Q: What does DFT-r2SCAN give for BaSF6 (C2)?
A: The powder d_eff is 2.29 pm/V, the maximum SHG coefficient d for parallel pump and harmonic polarizations is 4.05 pm/V and the Miller δ is 0.790 pm/V.

Q: What does DFT-r2SCAN give for BeCN2 (#119)?
A: The powder d_eff is 0.74 pm/V, the maximum SHG coefficient d for parallel pump and harmonic polarizations is 1.02 pm/V and the Miller δ is 0.048 pm/V.

Task: estimate the DFT-r2SCAN result for strontium trisulfide (#41).
Answer: powder d_eff 18.6 pm/V, maximum SHG coefficient d for parallel pump and harmonic polarizations 32.4 pm/V and Miller δ 0.299 pm/V

Q: What does DFT-r2SCAN give for kiddcreekite Cu6S8SnW?
A: The powder d_eff is 11.3 pm/V, the maximum SHG coefficient d for parallel pump and harmonic polarizations is 15.4 pm/V, the refractive index is 2.709 and the Miller δ is 0.044 pm/V.

Q: What does DFT-r2SCAN give for O6Sb2TiZn (#1)?
A: The powder d_eff is 7.29 pm/V, the maximum SHG coefficient d for parallel pump and harmonic polarizations is 12.4 pm/V and the Miller δ is 0.115 pm/V.

Task: estimate the DFT-r2SCAN result for MgZnTe2 (I-42d).
Answer: powder d_eff 21.6 pm/V, maximum SHG coefficient d for parallel pump and harmonic polarizations 29.5 pm/V and Miller δ 0.153 pm/V

Task: estimate the DFT-r2SCAN result for Er3GaS6 (Cmc21).
Answer: powder d_eff 6.63 pm/V, maximum SHG coefficient d for parallel pump and harmonic polarizations 10.1 pm/V and Miller δ 0.053 pm/V

Task: estimate the DFT-r2SCAN result for B5BaF3O7 (#36).
Answer: powder d_eff 0.80 pm/V, maximum SHG coefficient d for parallel pump and harmonic polarizations 1.17 pm/V and Miller δ 0.346 pm/V

Task: estimate the DFT-r2SCAN result for IrSSb (#29).
Answer: powder d_eff 17.1 pm/V, maximum SHG coefficient d for parallel pump and harmonic polarizations 28.8 pm/V and Miller δ 0.007 pm/V

Q: What does DFT-r2SCAN give for Mg2ZnMoN4 (I-42m)?
A: The powder d_eff is 9.66 pm/V, the maximum SHG coefficient d for parallel pump and harmonic polarizations is 13.2 pm/V and the Miller δ is 0.096 pm/V.

Q: What does DFT-r2SCAN give for Be4NaO7Sb (#186)?
A: The powder d_eff is 0.23 pm/V, the maximum SHG coefficient d for parallel pump and harmonic polarizations is 0.42 pm/V and the Miller δ is 0.024 pm/V.

Q: What does DFT-r2SCAN give for BaAl2O4 (P6322)?
A: The powder d_eff is 0.00 pm/V and the maximum SHG coefficient d for parallel pump and harmonic polarizations is 0.00 pm/V.